{"formula": "orthorhombic ScSi(001)/orthorhombic Cu2GeTe3(010) interface", "xc": "r2SCAN+rVV10", "interfacial work of separation [J/m^2]": 1.32, "shortest distance across the interface [Å]": 2.23, "contact potential difference Φ(film) − Φ(substrate) [eV]": -1.04}
{"formula": "monoclinic AlNbO4(110)/cubic LuNiSb(110) interface", "xc": "r2SCAN+rVV10", "interfacial work of separation [J/m^2]": 1.72, "shortest distance across the interface [Å]": 2.07, "interface dipole barrier [eV]": 0.23}
{"formula": "Cr(110) coating on TaN-terminated ε-TaN-type TaN(0001)", "xc": "r2SCAN+rVV10", "interfacial work of separation [J/m^2]": 3.56, "min(W_sep, 2γ_metal) [J/m^2]": 3.56, "angle of contact [degrees]": 82.2, "interfacial separation [Å]": 1.74}
{"formula": "cubic RbCaF3(110)/rhombohedral BaTiO3(11-20) interface", "xc": "r2SCAN+rVV10", "interfacial work of separation [J/m^2]": 1.14, "shortest distance across the interface [Å]": 2.02, "interface dipole barrier [eV]": -0.65}